Within DFT (r2SCAN), Li4O(CO3) (Cm) is found to have a distance to the next valence band of 0.18 eV.
Within DFT (r2SCAN), SrAu₂(SO₄)₄ (Fddd) is found to have a distance to the next valence band of 0.00 eV.
Within r2SCAN+rVV10, Cs₂Ga₂As₂O (C2/m) is found to have a distance to the next valence band of 0.00 eV.
Within r2SCAN+rVV10, LaPS4 (I41/acd) is found to have a distance to the next valence band of 0.00 eV.
Pr(SO₄)Cl (P2₁/c) was studied in DFT (r2SCAN), where its distance to the next valence band equals 0.00 eV.
K₂LiNbO₄ (P2₁/c) was studied in DFT (r2SCAN), where its distance to the next valence band equals 0.00 eV.
KSbO2 (C2/c) was studied in DFT (r2SCAN), where its distance to the next valence band equals 0.95 eV.
Within r2SCAN+rVV10, C₄H₁₀N₂O₂ (Pnma) is found to have a distance to the next valence band of 0.00 eV.
Within r2SCAN+rVV10, La₃InS₆ (Cmc2₁) is found to have a distance to the next valence band of 0.00 eV.
Within DFT (r2SCAN), Na₂Zn(OH)₄ (P2₁/c) is found to have a distance to the next valence band of 0.00 eV.
Within r2SCAN+rVV10, DyH₂Br (R3̄m) is found to have a distance to the next valence band of 1.67 eV.
La₂CuGaS₅ (Cmc2₁) was studied in DFT (r2SCAN), where its distance to the next valence band equals 0.00 eV.
K₇SrY₂B₁₅O₃₀ (R32) was studied in DFT (r2SCAN), where its distance to the next valence band equals 0.00 eV.
Within DFT (r2SCAN), CaMgS₂ (P4/mmm) is found to have a distance to the next valence band of 0.00 eV.
Within r2SCAN+rVV10, KNaTeCl₆ (P312) is found to have a distance to the next valence band of 0.81 eV.
Sr-åkermanite (Sr₂MgSi₂O₇) (P4̄2₁m) was studied in DFT (r2SCAN), where its distance to the next valence band equals 0.00 eV.
CsLiSnS2 (C2/m) was studied in r2SCAN+rVV10, where its distance to the next valence band equals 0.71 eV.
TaMnFeSi (F4̄3m) was studied in DFT (r2SCAN), where its distance to the next valence band equals 0.00 eV.
Within DFT (r2SCAN), K3Dy2YO6 (C2/m) is found to have a distance to the next valence band of 0.00 eV.
Within DFT (r2SCAN), PbAlO(BO3) (Pbcn) is found to have a distance to the next valence band of 0.26 eV.
Ca₂BN₂H (Pnma) was studied in DFT (r2SCAN), where its distance to the next valence band equals 0.06 eV.
Rb₂GeAs₂ (Ibam) was studied in r2SCAN+rVV10, where its distance to the next valence band equals 0.45 eV.
Within r2SCAN+rVV10, Sr₂CaAs₂ (P3̄m1) is found to have a distance to the next valence band of 1.10 eV.
Ga2GeSe (I-42d) was studied in DFT (r2SCAN), where its distance to the next valence band equals 0.00 eV.
Within r2SCAN+rVV10, AgAs₂Br (P3m1) is found to have a distance to the next valence band of 0.47 eV.
Within r2SCAN+rVV10, C₁₀H₂₀N₂O₈ (Pc) is found to have a distance to the next valence band of 0.00 eV.
Within r2SCAN+rVV10, C36H20N10O10Pb2 (P-1) is found to have a distance to the next valence band of 0.07 eV.
Tl₃SmHo₂S₆ (C2/m) was studied in r2SCAN+rVV10, where its distance to the next valence band equals 1.04 eV.
Within DFT (r2SCAN), ZnBe2S3 (Fdd2) is found to have a distance to the next valence band of 0.00 eV.
RbNb₃O₈ (Pmmn) was studied in DFT (r2SCAN), where its distance to the next valence band equals 0.00 eV.
Sm₂As₄O₉ (P1̄) was studied in DFT (r2SCAN), where its distance to the next valence band equals 0.09 eV.
BaWTeO5F2 (P21/c) was studied in DFT (r2SCAN), where its distance to the next valence band equals 0.10 eV.